Computed values

KRb3Se6Th2 (space group No. 12)
functional: r²SCAN+rVV10
average atomic basin volume of rubidium from Bader analysis: 29.6 Å³
average atomic basin volume of potassium from Bader analysis: 21.1 Å³
average atomic basin volume of thorium from Bader analysis: 22.8 Å³
average atomic basin volume of selenium from Bader analysis: 41.7 Å³

C7H3N2NaO6 (space group No. 152)
functional: r²SCAN and r²SCAN+rVV10
remark: signs depend on the cell's orientation
Pockels coefficient r11: -1.18 pm/V
Pockels coefficient r41: -0.28 pm/V

Br4Cs2O2Os (space group No. 12)
functional: r2SCAN
remark: doubtful: two programs disagree under PBEsol
electron effective mass m*: 1.15 m_0

FeMnNi4Pt2 (space group No. 25)
functional: r²SCAN-L
DOS within ~0.2 eV of E_F: 0.606 states/eV per atom
electron spin polarization in an energy window around E_F: -42.47 %
largest on-site spin moment: 3.634 μ_B